* AgHfF6 (Fm-3m, No. 225): DFT (r2SCAN) (remark: has imaginary modes; without LO-TO splitting) top zone-centre optical mode 655 cm^-1
* Y3Ni2Si2 (Immm, No. 71): DFT (r2SCAN) 4d-projected local density of states at the Fermi level per eV per yttrium atom 0.57, 3d-projected local density of states at the Fermi level per eV per nickel atom 0.51, 3p-projected local density of states at the Fermi level per eV per silicon atom 0.35
* Ba2InAsO (P21/m, No. 11): DFT (r2SCAN) band gap E_g neglecting spin-orbit coupling (r2SCAN) 0.84 eV
* BaMnFeF7 (C2/c, No. 15): r²SCAN+U distance to the convex hull 0.0 meV per atom, ρ 4.68 g cm⁻³
* NbAg4 (I4/m), -3% biaxial strain in the (001) plane, other dimensions held: DFT (r2SCAN) minimum optical phonon frequency ω_min at the Γ point (imaginary modes negative) 127.9 cm^-1
* Sr(AsF6)F (P-1, No. 2), n-type carriers: HSE06 + SOC thermopower at 300 K for a doping level of 1e+18 cm⁻³ -482 uV/K, thermopower at 300 K for a doping level of 1e+19 cm⁻³ -287 uV/K, thermopower at 300 K for a doping level of 1e+20 cm⁻³ -116 uV/K, thermopower at 300 K for a doping level of 1e+21 cm⁻³ -30 uV/K
* Y3Au4In2 (Amm2, No. 38): DFT (r2SCAN) ε_1 at 633 nm -2.2, imaginary part of the dielectric function at 633 nm 21
* AgIn2AsS2 (I-4m2, No. 119): HSE06 + SOC undoped conductivity σ along lattice vector a divided by scattering time τ at 600 K 0.0022 ×10¹⁸ per Ω m s, undoped conductivity σ along lattice vector a divided by scattering time τ at 900 K 0.052 ×10¹⁸ per Ω m s, σ_c/τ (undoped, 600 K) 0.0018 ×10¹⁸ per Ω m s, σ_c/τ (undoped, 900 K) 0.042 ×10¹⁸ per Ω m s
* Rb2CaThO4 (P2/m): DFT (r2SCAN) electric field gradient V_zz at Ca 3.04 ×10²¹ V/m², Ca quadrupolar asymmetry parameter η_Q 0.08, absolute value of the nuclear quadrupole coupling constant of calcium 3.00 MHz, highest Ca NQR frequency 0.642 MHz, electric field gradient V_zz at Th 54.3 ×10²¹ V/m², Th quadrupolar asymmetry parameter η_Q 0.15
* Pd7Tl (Fm-3m, No. 225): DFT (r2SCAN) modulus of rigidity (G) 39 GPa, modulus of elasticity in tension 108 GPa
* CuAu3Zn (C2/c, No. 15): DFT (r2SCAN) plasma energy ħω_p 8.14 eV, rms Fermi velocity ⟨v_F²⟩^(1/2) 12.4 ×10⁵ m/s, product of resistivity and mean free path 9.36 ×10⁻¹⁶ Ω m², ω_p,min 7.42 eV, ω_p,max 8.73 eV, ρλ product along the best axis 8.05 ×10⁻¹⁶ Ω m²
* Fe2GeSi (P4/mmm, No. 123): DFT (r2SCAN) electric field gradient V_zz at Fe 0.35 ×10²¹ V/m², Fe quadrupolar asymmetry parameter η_Q 0.00, electric field gradient V_zz at Ge -0.24 ×10²¹ V/m², Ge quadrupolar asymmetry parameter η_Q 0.00, absolute value of the nuclear quadrupole coupling constant of germanium 1.12 MHz, highest Ge NQR frequency 0.187 MHz
* Hf3Cu4Si4 (Immm), (001) surface, ending in half a plane of Hf over 2 Cu and, on the other side, ending in half a plane of Hf over HfSi2: DFT (r2SCAN) average surface formation energy 1.95 J m⁻², mean direction-averaged surface stress (tensile positive) 1.0 N/m
* Ti2Pd8Sb (C2/m, No. 12): DFT (r2SCAN) 450 nm reflectance 57 %, 550 nm reflectance 57 %, 633 nm reflectance 56 %, 650 nm reflectance 56 %
* Ag2MgF8 (P21/c, No. 14): DFT (r2SCAN) number of electrons in occupied 4d states per Ag atom 8.9, silver 4d band centre (filled states only, valence band top at zero) -3.01 eV, number of electrons in occupied 2p states per F atom 5.6, fluorine 2p band centre (filled states only, valence band top at zero) -2.28 eV
* Fm-3m NbN(100)/Fm-3m HfN(100): r²SCAN+rVV10 interfacial work of separation 3.94 J m⁻², shortest interatomic distance across the interface 2.14 Å, ΔΦ (film relative to the substrate) 1.01 eV
* Ge(TeO3)2 (P21/c, No. 14), Ge(Te) defect, under the most favorable growth conditions for the defect: r²SCAN with HSE06 band edges (remark: further charges may be stable) formation energy (charge 0, Fermi level at VBM) 2.51 eV, formation energy (charge -1, Fermi level at VBM) 5.53 eV, formation energy (charge -2, Fermi level at VBM) 9.52 eV
* Sc2Pt3Sn (P-3m1): DFT (r2SCAN) electronic DOS at the Fermi energy 0.47 per eV per atom
* Ti2Pd5Pt (Pbam, No. 55): DFT (r2SCAN) electronic DOS at the Fermi energy 0.29 per eV per atom
* Cs2SrHgCl6 (Fm-3m, No. 225): r²SCAN+rVV10 shifted to the HSE06 gap static index of refraction (electronic only) 1.72, ε_inf 2.96, refractive index at a wavelength of 589 nm 1.75, Abbe no. 34, threshold energy for direct absorption of 1 per micrometer 4.60 eV, theoretical energy difference ΔE (absorption onset minus band gap) 0.43 eV
* K6CuSi2O8 (P-1, No. 2): r²SCAN+U Neel temperature 2.4 K, mean-field estimate of the ordering temperature 5.2 K, Curie-Weiss temperature θ_CW -5.2 K, magnon band width 2.7 meV, maximum spin wave speed c_max 2.6 km s⁻¹, lowest magnon velocity 0.14 km s⁻¹
* PbAs2O6 (P-31m, No. 162), calculated at 600 K: DFT (r2SCAN) median group speed of heat-carrying modes in the direction of best heat conduction 2.5 km s⁻¹, median lifetime of heat-carrying phonons along the direction of highest thermal conductivity 1.3 ps
* Ba3(O2)7 (Amm2): r²SCAN+rVV10 modulus of rigidity (G) 13 GPa, modulus of elasticity in tension 35 GPa
* KBaVO4 (Pnma, No. 62): DFT (r2SCAN) mean K Bader volume 19.7 Å^3, mean Ba Bader volume 23.7 Å^3, mean V Bader volume 7.4 Å^3, mean O Bader volume 17.0 Å^3
* Au2SbS2 (C2/m, No. 12): r²SCAN+rVV10 (remark: without LO-TO splitting) top zone-centre optical mode 360 cm^-1
* GaAlN2 (I-42d), at 600 K: DFT (r2SCAN) frequency at 50% cumulative lattice thermal conductivity for 100 nm grains 138 cm^-1, frequency at 90% cumulative lattice thermal conductivity for 100 nm grains 329 cm^-1
* SbAsTe3 (C2/m): r²SCAN+rVV10 electric field gradient V_zz at Sb 3.61 ×10²¹ V/m², Sb quadrupolar asymmetry parameter η_Q 0.10, absolute value of the nuclear quadrupole coupling constant of antimony 47.5 MHz, highest Sb NQR frequency 14.2 MHz, electric field gradient V_zz at As -10.8 ×10²¹ V/m², As quadrupolar asymmetry parameter η_Q 0.01
* Ir2PdGa3 (P4/mmm, No. 123): DFT (r2SCAN) bare intraband plasma frequency ħω_p 5.96 eV, minimum unscreened plasma energy over polarizations 5.57 eV, lowest plasmon energy ħω_pl 19.81 eV, −ε_1/ε_2 at 633 nm 0.21, percentage of solar radiation absorbed by an opaque slab 43 %, fraction of daylight transmitted by a 10-nm-thick film 34 %
* Ba2NiRh (R3m, No. 160): r²SCAN+rVV10 Bader partial charge averaged over Ba sites 0.82 e, Bader partial charge averaged over Ni sites -0.54 e, Bader partial charge averaged over Rh sites -1.09 e
* Ca2Ge7O16 (P-4b2), La on Ca's site, in the growth that favours it most: r²SCAN with HSE06 band edges (remark: further charges may be stable) formation energy (charge +1, Fermi level at VBM) -3.12 eV, formation energy (charge -1, Fermi level at VBM) 6.88 eV
* half-Heusler ScPdSb (F-43m, No. 216): HSE06 + SOC thermopower S (undoped, T = 300 K) 207 uV/K, thermopower S (undoped, T = 600 K) 84 uV/K, thermopower S (undoped, T = 900 K) 50 uV/K
* MgCuAu4Al2 (R-3m, No. 166): DFT (r2SCAN) N(E_F) with SOC 0.24 per eV per atom